Computed values

Compound; Symmetry; Functional; Remark; Result; expt.
alpha-trizinc bis(orthophosphate); #15; r²SCAN; -; "E_above_hull 0.0 meV/atom; atomization energy per atom 4.74 eV/atom; calculated density 3.83 g/cm3"; density = 3.83 g/cm³ (monoclinic)
Pb4LaSb3O13; R3m; r²SCAN; -; "E_above_hull 3 meV/atom; atomization energy per atom 4.61 eV/atom; calculated density 8.07 g/cm3; E_form (SOC) -1.702 eV/atom"; -
InRbBr2; #59; r2SCAN+rVV10; -; "E_above_hull 57 meV/atom; atomization energy per atom 2.93 eV/atom; calculated density 3.96 g/cm3"; -
Ba2PrNbO6; P21/c; r²SCAN; 4f levels left out; "E_above_hull 0.0 meV/atom; calculated density 6.25 g/cm3"; Ba2PrNbO6 (Fm-3m): density = 6.462 g/cm³
NpO2H2Cl; #11; r²SCAN; -; "E_above_hull 0.0 meV/atom; atomization energy per atom 4.83 eV/atom; calculated density 6.60 g/cm3; E_form (SOC) -2.116 eV/atom"; -
Tl3NaRb2I6; #12; r2SCAN+rVV10; -; "E_above_hull 27 meV/atom; atomization energy per atom 2.70 eV/atom; calculated density 5.09 g/cm3; E_form (SOC) -1.101 eV/atom"; -
IrRhBa2Si2; #115; r2SCAN+rVV10; -; "E_above_hull 0.0 meV/atom; atomization energy per atom 5.42 eV/atom; calculated density 6.28 g/cm3; E_form (SOC) -0.817 eV/atom"; -
MoSc3Na3O8; #12; r2SCAN+U; -; "E_above_hull 46 meV/atom; calculated density 3.81 g/cm3"; -
MnLi4Si2O7; #9; r2SCAN+U; -; "E_above_hull 13 meV/atom; calculated density 2.90 g/cm3"; -
C2H6ClN5O4; #2; r2SCAN+rVV10; -; "E_above_hull 556 meV/atom; atomization energy per atom 3.90 eV/atom; calculated density 1.96 g/cm3"; -
InYbCaSe4; #62; r2SCAN+rVV10; -; "E_above_hull 43 meV/atom; atomization energy per atom 4.12 eV/atom; calculated density 5.30 g/cm3; E_form (SOC) -1.571 eV/atom"; -
trichloroethane (C2H3Cl3); #14; r2SCAN+rVV10; -; "E_above_hull 145 meV/atom; atomization energy per atom 3.62 eV/atom; calculated density 1.85 g/cm3"; -
ScInS2; R3m; r²SCAN; -; "E_above_hull 57 meV/atom; atomization energy per atom 4.58 eV/atom; calculated density 4.09 g/cm3"; -
CsAu2AsSe4; I222; r2SCAN+rVV10; -; "E_above_hull 57 meV/atom; atomization energy per atom 3.15 eV/atom; calculated density 6.17 g/cm3; E_form (SOC) -0.358 eV/atom"; -
NpZnSrO5; #15; r2SCAN+U; -; "E_above_hull 56 meV/atom; calculated density 6.39 g/cm3"; -
FeCoBrCl4; #12; r2SCAN+U+rVV10; -; "E_above_hull 109 meV/atom; calculated density 2.79 g/cm3"; -
WMo2S6; P3m1; r2SCAN+rVV10; -; "E_above_hull 8 meV/atom; atomization energy per atom 5.28 eV/atom; calculated density 5.62 g/cm3; E_form (SOC) -0.949 eV/atom"; -
Na2Fe2OSe2; I4/mmm; r²SCAN; -; "E_above_hull 59 meV/atom; atomization energy per atom 3.82 eV/atom; calculated density 4.51 g/cm3"; -
AlRb3As2; #72; r2SCAN+rVV10; -; "E_above_hull 10 meV/atom; atomization energy per atom 2.70 eV/atom; calculated density 3.57 g/cm3"; -
C14H32Gd2O28; #2; r2SCAN+rVV10; -; "E_above_hull 91 meV/atom; atomization energy per atom 4.68 eV/atom; calculated density 2.46 g/cm3"; -
CsCr3V2Se8; C2/m; r²SCAN; -; "E_above_hull 0.0 meV/atom; atomization energy per atom 3.92 eV/atom; calculated density 5.49 g/cm3"; -
CrAgSrTe3; #11; r2SCAN+rVV10; -; "E_above_hull 54 meV/atom; atomization energy per atom 3.57 eV/atom; calculated density 6.41 g/cm3; E_form (SOC) -0.831 eV/atom"; -
SnKCsF4; #107; r2SCAN+rVV10; -; "E_above_hull 75 meV/atom; atomization energy per atom 3.99 eV/atom; calculated density 3.97 g/cm3; E_form (SOC) -2.743 eV/atom"; -
Cs2MgTiTe4; Fddd; r2SCAN+rVV10; -; "E_above_hull 20 meV/atom; atomization energy per atom 3.41 eV/atom; calculated density 4.27 g/cm3; E_form (SOC) -1.114 eV/atom"; -
GaFeSbO6; #15; r2SCAN+U; -; "E_above_hull 178 meV/atom; calculated density 5.91 g/cm3; E_form (SOC) -1.555 eV/atom"; -
PaSc3Cs3Se8; #166; r2SCAN+rVV10; -; "E_above_hull 4 meV/atom; atomization energy per atom 4.73 eV/atom; calculated density 4.96 g/cm3; E_form (SOC) -1.833 eV/atom"; -
C12H12CuN2O6S; #15; r2SCAN+rVV10; -; "E_above_hull 188 meV/atom; atomization energy per atom 4.96 eV/atom; calculated density 1.91 g/cm3"; -
AlKS4; #2; r2SCAN+rVV10; -; "E_above_hull 80 meV/atom; atomization energy per atom 3.77 eV/atom; calculated density 2.14 g/cm3"; -
titanium(II) oxide (TiO); #1; r2SCAN+U; -; "E_above_hull 49 meV/atom; calculated density 4.80 g/cm3"; TiO (NaCl structure, Fm-3m): density = 4.93 g/cm³ (about 16% of lattice sites vacant)
ZrF4·3H2O; #2; r2SCAN+rVV10; -; "E_above_hull 0.0 meV/atom; atomization energy per atom 4.45 eV/atom; calculated density 2.94 g/cm3"; density = 2.792 g/cm³ (single crystal)
AmLiCs2Cl6; #225; r2SCAN+rVV10; -; "E_above_hull 0.0 meV/atom; atomization energy per atom 3.75 eV/atom; calculated density 4.19 g/cm3; E_form (SOC) -2.392 eV/atom"; -
Ba2OSe; #129; r2SCAN+rVV10; -; "E_above_hull 29 meV/atom; atomization energy per atom 5.08 eV/atom; calculated density 5.28 g/cm3"; -